Computed values

At the r2SCAN meta-GGA level, Zr2BBi in P6_3/mmc, #194 shows an asymmetry parameter of the electric field gradient at Bi of 0.00, an unsigned quadrupole coupling constant (QCC) of Bi of 696 MHz and a highest ν_NQR(Bi) of 116 MHz. According to r2SCAN+rVV10, spinel MgGd2Se4 has an asymmetry parameter of the electric field gradient at Se of 0.00. According to r2SCAN meta-GGA, Ir4RuCo3 in P4/mmm, #123 has an asymmetry parameter of the electric field gradient at Ru of 0.00.